First-principles data

At the r2SCAN level, Sc5O5N (space group C2/m) shows an energy above the hull (EAH) of 47 meV per atom, a cohesive energy of 6.85 eV atom⁻¹, a density of states at the Fermi energy of 0.25 per eV per atom, a band value of the electronic specific heat coefficient of 6.6 mJ/(mol K²) and a density of 4.14 g/cm3.
At the r2SCAN level, V5Si (space group Cmmm) shows an energy above the hull (EAH) of 69 meV per atom, a cohesive energy of 4.95 eV atom⁻¹, a density of states at the Fermi energy of 0.79 per eV per atom, a band value of the electronic specific heat coefficient of 11.10 mJ/(mol K²) and a density of 6.00 g/cm3.